Calculated properties

formula & symmetry & theory & calculated absorption threshold measured from the band-gap energy [eV] & energy at which direct absorption first reaches 10 per micrometre [eV] & 589 nm absorption coefficient due to k-conserving transitions [per μm] & maximum theoretical PV efficiency for a 0.5-micrometer-thick absorber (direct absorption only) [%] \\
\hline
CeBiSe2F2 & R-3m & r2SCAN shifted to the HSE06 gap & 1.55 & 3.96 & 0.00 & 1.2 \\